Calculations on HfVAu4 [P4/mmm] with r²SCAN yield a hafnium 5d occupation number per atom of 3.2, a DOS-weighted average of E − EF over occupied Hf 5d states of -3.61 eV, a vanadium 3d occupation number per atom of 3.8, a DOS-weighted average of E − EF over occupied V 3d states of -1.66 eV, a gold 5d occupation number per atom of 9.6 and a DOS-weighted average of E − EF over occupied Au 5d states of -5.40 eV.

With r²SCAN, we obtain for TiPdSb [Pnma] a titanium 3d occupation number per atom of 2.9, a DOS-weighted average of E − EF over occupied Ti 3d states of -1.81 eV, a palladium 4d occupation number per atom of 9.4, a DOS-weighted average of E − EF over occupied Pd 4d states of -3.91 eV, an antimony 5s occupation number per atom of 1.5 and a DOS-weighted average of E − EF over occupied Sb 5s states of -10.82 eV.

With r²SCAN, we obtain for BiSF [P63/mmc] a bismuth 6s occupation number per atom of 1.9, a normalized first moment of the occupied Bi 6s projected density of states about the VBM of -9.48 eV, a bismuth 6p occupation number per atom of 1.5, a normalized first moment of the occupied Bi 6p projected density of states about the VBM of -3.65 eV, a sulfur 3p occupation number per atom of 4.7 and a normalized first moment of the occupied S 3p projected density of states about the VBM of -1.93 eV.

Calculations on SrRhPd2Ga4 [R-3m] with r²SCAN yield a gallium 4p occupation number per atom of 2.2 and a DOS-weighted average of E − EF over occupied Ga 4p states of -3.29 eV.

With r²SCAN, we obtain for Ba2AuGa4Ge3 [P-4m2] a barium 5p occupation number per atom of 5.9, a DOS-weighted average of E − EF over occupied Ba 5p states of -13.92 eV, a gold 5d occupation number per atom of 9.6, a DOS-weighted average of E − EF over occupied Au 5d states of -4.82 eV, a gallium 4s occupation number per atom of 1.3 and a DOS-weighted average of E − EF over occupied Ga 4s states of -6.33 eV.

With r²SCAN, we obtain for BaAg4As3 [P4/mmm] a barium 5p occupation number per atom of 6.0, a DOS-weighted average of E − EF over occupied Ba 5p states of -13.71 eV, a silver 4d occupation number per atom of 9.8, a DOS-weighted average of E − EF over occupied Ag 4d states of -4.69 eV, an arsenic 4s occupation number per atom of 1.8 and a DOS-weighted average of E − EF over occupied As 4s states of -11.07 eV.

Calculations on Sc4CBi2 [I4/mmm] with r²SCAN yield a scandium 3d occupation number per atom of 1.9, a DOS-weighted average of E − EF over occupied Sc 3d states of -2.51 eV, a carbon 2p occupation number per atom of 3.5, a DOS-weighted average of E − EF over occupied C 2p states of -3.24 eV, a bismuth 6s occupation number per atom of 1.7 and a DOS-weighted average of E − EF over occupied Bi 6s states of -11.76 eV.

With r²SCAN, we obtain for Ni4Pt3Zn [Pmma] a nickel 3d occupation number per atom of 8.8, a DOS-weighted average of E − EF over occupied Ni 3d states of -1.99 eV, a platinum 5d occupation number per atom of 9.1, a DOS-weighted average of E − EF over occupied Pt 5d states of -3.77 eV, a zinc 3d occupation number per atom of 10 and a DOS-weighted average of E − EF over occupied Zn 3d states of -7.33 eV.

With r²SCAN, we obtain for GaTa(PO4)2(SO4) [Cc] a gallium 4s occupation number per atom of 0.5, a normalized first moment of the occupied Ga 4s projected density of states about the VBM of -8.33 eV, a gallium 4p occupation number per atom of 0.8, a normalized first moment of the occupied Ga 4p projected density of states about the VBM of -5.98 eV, a tantalum 5d occupation number per atom of 2.4 and a normalized first moment of the occupied Ta 5d projected density of states about the VBM of -5.02 eV.

With r²SCAN, we obtain for Pd8SbTe2 [C2/m] a palladium 4d occupation number per atom of 9.4, a DOS-weighted average of E − EF over occupied Pd 4d states of -2.91 eV, an antimony 5s occupation number per atom of 1.5, a DOS-weighted average of E − EF over occupied Sb 5s states of -10.57 eV, an antimony 5p occupation number per atom of 3.2 and a DOS-weighted average of E − EF over occupied Sb 5p states of -4.53 eV.

Calculations on CaMnO(BO3) [Pnma] with r2SCAN+U yield a manganese 3d occupation number per atom of 4.9, a normalized first moment of the occupied Mn 3d projected density of states about the VBM of -3.68 eV, a boron 2p occupation number per atom of 1.0, a normalized first moment of the occupied B 2p projected density of states about the VBM of -5.61 eV, an oxygen 2p occupation number per atom of 5.1 and a normalized first moment of the occupied O 2p projected density of states about the VBM of -3.76 eV.

Calculations on MoSi2 [Pnma] with r²SCAN yield a molybdenum 4d occupation number per atom of 5.6, a DOS-weighted average of E − EF over occupied Mo 4d states of -2.82 eV, a silicon 3p occupation number per atom of 2.6 and a DOS-weighted average of E − EF over occupied Si 3p states of -4.35 eV.

Calculations on La3Au2Zn [Cmmm] with r²SCAN yield a lanthanum 5d occupation number per atom of 2.3, a DOS-weighted average of E − EF over occupied La 5d states of -2.12 eV, a lanthanum 4f occupation number per atom of 0.2, a DOS-weighted average of E − EF over occupied La 4f states of -1.69 eV, a gold 5d occupation number per atom of 9.5 and a DOS-weighted average of E − EF over occupied Au 5d states of -4.90 eV.

With r²SCAN, we obtain for MgMnSb [Pnma] a manganese 3d occupation number per atom of 5.7, a DOS-weighted average of E − EF over occupied Mn 3d states of -3.21 eV, an antimony 5s occupation number per atom of 1.7, a DOS-weighted average of E − EF over occupied Sb 5s states of -10.45 eV, an antimony 5p occupation number per atom of 4.6 and a DOS-weighted average of E − EF over occupied Sb 5p states of -3.70 eV.

Calculations on C18H26CuN4O4 [P-1] with r2SCAN+rVV10 yield a carbon 2p occupation number per atom of 2.8, a normalized first moment of the occupied C 2p projected density of states about the VBM of -5.68 eV, an oxygen 2p occupation number per atom of 4.7 and a normalized first moment of the occupied O 2p projected density of states about the VBM of -3.68 eV.

Calculations on PaOI3 [C2/m] with r2SCAN+rVV10 yield a protactinium 6d occupation number per atom of 2.2, a normalized first moment of the occupied Pa 6d projected density of states about the VBM of -3.91 eV, a protactinium 5f occupation number per atom of 1.6, a normalized first moment of the occupied Pa 5f projected density of states about the VBM of -2.13 eV, an oxygen 2p occupation number per atom of 4.5 and a normalized first moment of the occupied O 2p projected density of states about the VBM of -4.80 eV.

Calculations on KSnO(PO4) [Pna21] with r²SCAN yield a phosphorus 3p occupation number per atom of 1.1, a normalized first moment of the occupied P 3p projected density of states about the VBM of -5.19 eV, an oxygen 2p occupation number per atom of 5.1 and a normalized first moment of the occupied O 2p projected density of states about the VBM of -2.57 eV.

Calculations on CaIr2SiAs [P4/nmm] with r²SCAN yield an iridium 5d occupation number per atom of 8.1, a DOS-weighted average of E − EF over occupied Ir 5d states of -3.40 eV, a silicon 3p occupation number per atom of 2.9, a DOS-weighted average of E − EF over occupied Si 3p states of -4.33 eV, an arsenic 4s occupation number per atom of 1.6 and a DOS-weighted average of E − EF over occupied As 4s states of -12.31 eV.

With r²SCAN, we obtain for TiPd5P [P4/mmm] a titanium 3d occupation number per atom of 2.6, a DOS-weighted average of E − EF over occupied Ti 3d states of -2.88 eV, a palladium 4d occupation number per atom of 9.2, a DOS-weighted average of E − EF over occupied Pd 4d states of -3.84 eV, a phosphorus 3p occupation number per atom of 3.6 and a DOS-weighted average of E − EF over occupied P 3p states of -5.51 eV.

Calculations on La6CuAg [I4/mmm] with r²SCAN yield a lanthanum 5d occupation number per atom of 2.3, a DOS-weighted average of E − EF over occupied La 5d states of -1.09 eV, a lanthanum 4f occupation number per atom of 0.1, a DOS-weighted average of E − EF over occupied La 4f states of -0.82 eV, a copper 3d occupation number per atom of 9.7 and a DOS-weighted average of E − EF over occupied Cu 3d states of -2.81 eV.

With r2SCAN+rVV10, we obtain for GaUI6 [C2/m] an iodine 5p occupation number per atom of 5.1 and a normalized first moment of the occupied I 5p projected density of states about the VBM of -2.18 eV.

With r2SCAN+U, we obtain for LaCr(AsO4)2 [P-3m1] a lanthanum 5d occupation number per atom of 1.0, a normalized first moment of the occupied La 5d projected density of states about the VBM of -3.02 eV, a lanthanum 4f occupation number per atom of 0.2, a normalized first moment of the occupied La 4f projected density of states about the VBM of -2.14 eV, a chromium 3d occupation number per atom of 4.0 and a normalized first moment of the occupied Cr 3d projected density of states about the VBM of -2.10 eV.

With r²SCAN, we obtain for Na5InO4 [Pbca] an indium 5s occupation number per atom of 0.8, a normalized first moment of the occupied In 5s projected density of states about the VBM of -5.09 eV, an indium 5p occupation number per atom of 0.9, a normalized first moment of the occupied In 5p projected density of states about the VBM of -1.68 eV, an oxygen 2p occupation number per atom of 5.2 and a normalized first moment of the occupied O 2p projected density of states about the VBM of -0.73 eV.

With r²SCAN, we obtain for Rh5Zn4Ga [P4/mmm] a gallium 4p occupation number per atom of 2.2 and a DOS-weighted average of E − EF over occupied Ga 4p states of -4.13 eV.

Calculations on Ca2Au3ZnGa4 [P-4m2] with r²SCAN yield a gold 5d occupation number per atom of 9.6, a DOS-weighted average of E − EF over occupied Au 5d states of -5.26 eV, a zinc 3d occupation number per atom of 10, a DOS-weighted average of E − EF over occupied Zn 3d states of -7.49 eV, a gallium 4s occupation number per atom of 1.4 and a DOS-weighted average of E − EF over occupied Ga 4s states of -6.47 eV.

With r²SCAN, we obtain for TiFeRhSn [F-43m] a tin 5s occupation number per atom of 1.3, a DOS-weighted average of E − EF over occupied Sn 5s states of -8.85 eV, a tin 5p occupation number per atom of 3.1 and a DOS-weighted average of E − EF over occupied Sn 5p states of -3.98 eV.

With r2SCAN+rVV10, we obtain for La6MgGe2Se14 [P3] a selenium 4p occupation number per atom of 4.6 and a normalized first moment of the occupied Se 4p projected density of states about the VBM of -2.11 eV.

Calculations on CsRb2K(TeO3)2 [P321] with r²SCAN yield a tellurium 5s occupation number per atom of 1.2, a normalized first moment of the occupied Te 5s projected density of states about the VBM of -7.93 eV, a tellurium 5p occupation number per atom of 2.1, a normalized first moment of the occupied Te 5p projected density of states about the VBM of -3.42 eV, an oxygen 2p occupation number per atom of 5.1 and a normalized first moment of the occupied O 2p projected density of states about the VBM of -1.49 eV.

Calculations on Ag2Au9In [P4/mmm] with r²SCAN yield a silver 4d occupation number per atom of 9.9, a DOS-weighted average of E − EF over occupied Ag 4d states of -4.57 eV, a gold 5d occupation number per atom of 9.7, a DOS-weighted average of E − EF over occupied Au 5d states of -4.49 eV, an indium 5s occupation number per atom of 1.4 and a DOS-weighted average of E − EF over occupied In 5s states of -6.23 eV.

Calculations on CaMg2Ga10 [Fmmm] with r²SCAN yield a gallium 4s occupation number per atom of 1.3, a DOS-weighted average of E − EF over occupied Ga 4s states of -5.66 eV, a gallium 4p occupation number per atom of 2.1 and a DOS-weighted average of E − EF over occupied Ga 4p states of -3.86 eV.

Calculations on Ti2Mn4Zn3C3 [C2/c] with r²SCAN yield a carbon 2p occupation number per atom of 3.5 and a DOS-weighted average of E − EF over occupied C 2p states of -4.35 eV.

With r²SCAN, we obtain for Sr4Bi2O9 [P21/c] a bismuth 6s occupation number per atom of 1.0, a normalized first moment of the occupied Bi 6s projected density of states about the VBM of -8.15 eV, a bismuth 6p occupation number per atom of 1.1, a normalized first moment of the occupied Bi 6p projected density of states about the VBM of -3.32 eV, an oxygen 2p occupation number per atom of 5.1 and a normalized first moment of the occupied O 2p projected density of states about the VBM of -1.27 eV.